First-principles data

[rev-vdW-DF2] NiAs-type TiAs in P63/mmc, +3% shear strain between [11-20] and [1-100]: density of states within about 0.2 eV of the Fermi level = 0.825 states/eV per atom, mean Fermi velocity = 2.893 10⁵ m/s, energy relative to the unstrained cell = 2.585 meV/atom, shear stress = 1.548 GPa
[HSE] AuSrZn₃(1 0 0) surface in I4mm, #107, 8.5 Å slab: density of states within about 0.2 eV of the Fermi level = 0.455 states/eV per atom
[r²SCAN] BaSrNiSbO6 in F-43m, -1% biaxial strain in the (001) plane: density of states within about 0.2 eV of the Fermi level = 0.164 states/eV per atom, energy relative to the unstrained cell = 2.459 meV/atom, mean in-plane stress, positive in tension = -3.010 GPa
[BLYP] Ni3Sn in Pmmn: density of states within about 0.2 eV of the Fermi level = 0.633 states/eV per atom